formula	symmetry	method	result
tetragonal FrSr2Nb3O10	No. 123	r2SCAN	field gradient Vzz (Fr) 3.17 ×10²¹ V/m²; field gradient's asymmetry (Fr) 0.00; field gradient Vzz (Sr) 1.65 ×10²¹ V/m²; field gradient's asymmetry (Sr) 0.00; quadrupole coupling size (Sr) 12.1 MHz; highest NQR line (Sr) 2.02 MHz
tetragonal RuPt2Al3	No. 123	r2SCAN	field gradient Vzz (Ru) 1.01 ×10²¹ V/m²; field gradient's asymmetry (Ru) 0.00; quadrupole coupling size (Ru) 11.2 MHz; highest NQR line (Ru) 3.37 MHz
tetragonal La4AgZn3	No. 123	r2SCAN	field gradient Vzz (Ag) -0.81 ×10²¹ V/m²; field gradient's asymmetry (Ag) 0.00
HgAtF	P-1	r2SCAN+rVV10	field gradient Vzz (At) 133 ×10²¹ V/m²; field gradient's asymmetry (At) 0.72; field gradient Vzz (F) -6.29 ×10²¹ V/m²; field gradient's asymmetry (F) 0.52
orthorhombic Co6Al5Ge	No. 65	r2SCAN	field gradient Vzz (Ge) 0.54 ×10²¹ V/m²; field gradient's asymmetry (Ge) 0.54; quadrupole coupling size (Ge) 2.56 MHz; highest NQR line (Ge) 0.416 MHz
LaCoRu	Imma	r2SCAN	field gradient Vzz (La) -7.38 ×10²¹ V/m²; field gradient's asymmetry (La) 0.78; quadrupole coupling size (La) 36.8 MHz; highest NQR line (La) 7.36 MHz; field gradient Vzz (Co) -3.70 ×10²¹ V/m²; field gradient's asymmetry (Co) 0.07
orthorhombic CsTl2AsO4	No. 44	r2SCAN	field gradient Vzz (As) 1.60 ×10²¹ V/m²; field gradient's asymmetry (As) 0.40; quadrupole coupling size (As) 12.0 MHz; highest NQR line (As) 6.16 MHz
monoclinic CuAuSeS3	No. 11	r2SCAN	field gradient Vzz (Cu) -1.54 ×10²¹ V/m²; field gradient's asymmetry (Cu) 0.25; quadrupole coupling size (Cu) 8.21 MHz; highest NQR line (Cu) 4.14 MHz; field gradient Vzz (Se) -36.0 ×10²¹ V/m²; field gradient's asymmetry (Se) 0.08
C14H22O8P2S2	P-1	r2SCAN+rVV10	field gradient Vzz (P) -3.04 ×10²¹ V/m²; field gradient's asymmetry (P) 0.61; field gradient Vzz (S) -20.2 ×10²¹ V/m²; field gradient's asymmetry (S) 0.41; quadrupole coupling size (S) 33.8 MHz; highest NQR line (S) 17.4 MHz
La4N2Te3	Pnma	r2SCAN+rVV10	field gradient Vzz (N) -1.20 ×10²¹ V/m²; field gradient's asymmetry (N) 0.36; quadrupole coupling size (N) 0.594 MHz; highest NQR line (N) 0.500 MHz
hexagonal Ti4InGeC2	No. 187	r2SCAN	field gradient Vzz (In) -22.9 ×10²¹ V/m²; field gradient's asymmetry (In) 0.00; quadrupole coupling size (In) 428 MHz; highest NQR line (In) 71.4 MHz; field gradient Vzz (Ge) -22.2 ×10²¹ V/m²; field gradient's asymmetry (Ge) 0.00
tetragonal NiPd4AlAs	No. 123	r2SCAN	field gradient Vzz (Ni) -2.93 ×10²¹ V/m²; field gradient's asymmetry (Ni) 0.00; quadrupole coupling size (Ni) 11.5 MHz; highest NQR line (Ni) 5.73 MHz; field gradient Vzz (Al) -0.70 ×10²¹ V/m²; field gradient's asymmetry (Al) 0.00
tetragonal CrFeCo2	No. 123	r2SCAN	field gradient Vzz (Co) 1.29 ×10²¹ V/m²; field gradient's asymmetry (Co) 0.23; quadrupole coupling size (Co) 13.1 MHz; highest NQR line (Co) 2.79 MHz
rhombohedral Sc2CrZrS6	No. 146	r2SCAN	field gradient Vzz (Cr) -0.09 ×10²¹ V/m²; field gradient's asymmetry (Cr) 0.00; quadrupole coupling size (Cr) 0.337 MHz; highest NQR line (Cr) 0.168 MHz; field gradient Vzz (Zr) -0.62 ×10²¹ V/m²; field gradient's asymmetry (Zr) 0.00
trigonal FrGaCr2O8	No. 147	r2SCAN+U	field gradient Vzz (Fr) 6.12 ×10²¹ V/m²; field gradient's asymmetry (Fr) 0.00; field gradient Vzz (Ga) -0.116 ×10²¹ V/m²; field gradient's asymmetry (Ga) 0.00; quadrupole coupling size (Ga) 0.478 MHz; highest NQR line (Ga) 0.239 MHz
orthorhombic Y5ON4	No. 71	r2SCAN	field gradient Vzz (O) 0.58 ×10²¹ V/m²; field gradient's asymmetry (O) 0.01; quadrupole coupling size (O) 0.359 MHz; highest NQR line (O) 0.108 MHz